Simulation summary

Task: estimate the rev-vdW-DF2 result for Co3Ga2Ge (Cmmm).
Answer: net spin moment 0.24 μ_B/atom

Task: estimate the HSE06 result for Dy2Si2O7 (C2/m).
Answer: net spin moment 0.91 μ_B/atom

Q: What does r2SCAN+rVV10 give for PtMoS4 (P312)?
A: The net spin moment is 0.00 μ_B/atom.

Q: What does r2SCAN+rVV10 give for Pt4CuSb3 (C2/m)?
A: The net spin moment is 0.00 μ_B/atom.

Task: estimate the r2SCAN+rVV10 result for Cs2OsBr5Cl (I4mm).
Answer: net spin moment 0.00 μ_B/atom

Q: What does r2SCAN give for SrY3Ir (P21/m)?
A: The net spin moment is 0.01 μ_B/atom.

Q: What does r2SCAN give for MgFe9Ga2 (P-3m1)?
A: The net spin moment is 1.87 μ_B/atom.

Q: What does r2SCAN give for Mn2IrGa (P4/mmm)?
A: The net spin moment is 0.00 μ_B/atom.

Task: estimate the r2SCAN result for cubic perovskite LaCuO3.
Answer: net spin moment 0.00 μ_B/atom

Q: What does r2SCAN+U give for Pb2NiPuO8 (Cmmm)?
A: The net spin moment is 0.00 μ_B/atom.

Task: estimate the r2SCAN result for Ti4VSiB2 (I4/mcm).
Answer: net spin moment 0.00 μ_B/atom

Task: estimate the PBEsol result for Ta2NbNi2RuB4 (Pmm2).
Answer: net spin moment 0.00 μ_B/atom